{"formula": "MnB4", "sg": "Pnnm", "xc": "PBEsol+DMFT", "largest paramagnetic-state d-shell local moment at long times [μB]": 0.435, "max. instantaneous d moment [μB]": 1.790, "quasiparticle mass enhancement 1/Z": 1.853}
{"formula": "ThCr2Si2-type SrCo2Si2", "case": "-1% equibiaxial strain in (001)", "xc": "PBEsol+DMFT", "largest paramagnetic-state d-shell local moment at long times [μB]": 0.073, "max. instantaneous d moment [μB]": 1.347, "quasiparticle mass enhancement 1/Z": 1.184}
{"formula": "orthorhombic MnFe14Si", "sg": "Cmmm", "case": "uniaxial strain ∥ [100]: +0.75%", "xc": "PBEsol+DMFT", "largest paramagnetic-state d-shell local moment at long times [μB]": 2.493, "max. instantaneous d moment [μB]": 2.942}
{"formula": "trigonal Ca3Ni2Zn2Sb4", "sg": "P-3m1", "case": "v_Ni^0, calculated in a cell of 33 atoms", "xc": "PBEsol+DMFT", "largest paramagnetic-state d-shell local moment at long times [μB]": 0.470, "max. instantaneous d moment [μB]": 0.987}